{"compound": "KNaO", "space_group": "Cmmm, #65", "method": "PBEsol+D3", "remark": "doubtful: it includes the strain energy of another functional's geometry", "ΔH_mix relative to K2O (P42/mnm) and Na2O (P42/mnm) [meV per atom]": 13.08}